| Crystal | Symmetry | Method | Result |
|---|---|---|---|
| vacancy-ordered double perovskite caesium hafnium chloride | - | PET-OMat-S+D3(BJ) (machine-learned potential) | unit cell volume 1130 Å³; number of formula units Z 4 |
| Ba2Al2S5 | C2/c | HSE06 | unit cell volume 1891 Å³; number of formula units Z 8 |
| HfAs2 | I4/mcm | r2SCAN | unit cell volume 232.3 Å³; number of atoms in the cell 12; volume per atom 19.36 Å³ |
| MgLuCu2 | Cmcm | HSE06 | unit cell volume 306.8 Å³; number of atoms in the cell 16 |